Calculated properties

At the r2SCAN level, NdAuAs2 [#119] (element: Au) shows an average screening-induced shift of the gold 4f7/2 level of -0.01 eV.